Calculated properties

TiCuGa in Cmcm / r2SCAN / volume-normalized absorption cross section of a small nanosphere in water (400–700 nm): 13 μm²/μm³ / volume-normalized absorption cross section of a small nanosphere in water (700–1350 nm): 4.7 μm²/μm³